Simulation summary

ScAl₂Se₄ [P3̄m1, trigonal] / r2SCAN+rVV10 / cell volume (7 atoms) 169.3 Å³ / volume per atom 24.19 Å³
BaPbTi₂O₆ [Amm2, orthorhombic] / DFT (r2SCAN) / cell volume (20 atoms) 255.3 Å³
Ca₂ScTaO₆ [Fm3̄m, cubic] / hybrid DFT (HSE06) / cell volume (40 atoms) 514.2 Å³ / volume per atom 12.86 Å³
MgHfPd₂ [Fm3̄m, cubic] / DFT (PBEsol) / cell volume (Z = 4) 267.3 Å³
delta-molybdenum mononitride [P6₃mc, hexagonal] / PET-OMat-S (machine-learned potential) / cell volume 161.9 Å³ / number of formula units Z 8
Ir₈Ag [I4/mmm, tetragonal] / DFT (r2SCAN) / cell volume (Z = 2) 268.6 Å³ / volume per atom 14.92 Å³
C₁₂H₁₈N₂O₂ [P2₁/c, monoclinic] / r2SCAN+rVV10 / cell volume 505.2 Å³ / number of formula units Z 2 / volume per atom 7.430 Å³
Nb3Ru5Ir4 [Pmmm] / DFT (PBEsol) / cell volume (Z = 1) 173.0 Å³
Mg₃SSeTe [Cm, monoclinic] / HISS+SOC / cell volume (Z = 2) 324.5 Å³
Cu₂GaBSeS₃ [Cc, monoclinic] / DFT (r2SCAN) / cell volume 546.3 Å³ / number of formula units Z 4 / volume per atom 17.07 Å³
MnOsO₄ [C2/m, monoclinic] / r2SCAN+U / cell volume 260.4 Å³ / number of formula units Z 4
BaCaGe4S10 [P1] / DFT (r2SCAN) / cell volume 370.1 Å³ / number of formula units Z 1
VCrP₂Se₈ [C2, monoclinic] / rVV10 / cell volume 579.7 Å³ / number of formula units Z 2 / volume per atom 24.16 Å³
Al₂PAs [P3m1, trigonal] / DFT (PBE) / cell volume 88.65 Å³ / number of formula units Z 1 / volume per atom 22.16 Å³
Cs₂Zr₂₇Bi₁₈N₁₈ [P6̄m2, hexagonal] / DFT (r2SCAN) / cell volume (Z = 1) 1470 Å³
BiNbO4 [I41/a] / DFT (r2SCAN) / cell volume (Z = 4) 321.4 Å³
LaCu₄In [F4̄3m, cubic] / hybrid DFT (HSE06) / cell volume 410.0 Å³ / number of atoms in the cell 24
Sr₂RuNbO₆ [I4/m, tetragonal] / DFT (PBE) / cell volume 256.4 Å³ / number of formula units Z 2 / volume per atom 12.82 Å³
MgZn₃Se₂TeS [Cm, monoclinic] / DFT (r2SCAN) / cell volume (16 atoms) 385.1 Å³ / volume per atom 24.07 Å³
MoSeTe [Pmn2₁, orthorhombic] / DFT (PBE) / cell volume (6 atoms) 130.6 Å³ / volume per atom 21.76 Å³
vanadium(V) oxide (V₂O₅) [P4/n, tetragonal] / r2SCAN+rVV10 / cell volume (14 atoms) 168.8 Å³
PbSc₂SnO₆ [R3, rhombohedral] / HISS / cell volume (hexagonal axes) 385.7 Å³ / number of atoms in the cell 30
Lu₂Ni₂In [Cmmm, orthorhombic] / DFT (r2SCAN) / cell volume 190.3 Å³ / number of atoms in the cell 10
At₂ICl [Pm, monoclinic] / r2SCAN+rVV10 / cell volume 652.6 Å³ / number of formula units Z 4
Sr₇Bi₂₃O₄₀ [C2/m, monoclinic] / r2SCAN+rVV10 / cell volume (140 atoms) 2575 Å³
FeNi₅ [Pmmm, orthorhombic] / PET-OMat-S (machine-learned potential) / cell volume (6 atoms) 65.47 Å³
Nb₄Se₅STe₂ [P1, triclinic] / HSE06+D3(BJ) / cell volume 254.3 Å³ / number of formula units Z 1 / volume per atom 21.19 Å³
CsInCl₂F₂ [P4/mmm, tetragonal] / hybrid DFT (HSE06) / cell volume 154.4 Å³ / number of atoms in the cell 6
1T-hafnium ditelluride [P3̄m1, trigonal] / HSEsol / cell volume (Z = 1) 90.24 Å³
TiRuRhSn [F-43m] / r2SCAN-L / cell volume (Z = 4) 251.7 Å³ / volume per atom 15.73 Å³
Sn₃Te [P4/mmm, tetragonal] / r2SCAN+rVV10 / cell volume 117.9 Å³ / number of atoms in the cell 4
Cu₂ZnI₄ [I4̄2m, tetragonal] / PET-MAD-S 1.6 (machine-learned potential) / cell volume (Z = 2) 434.1 Å³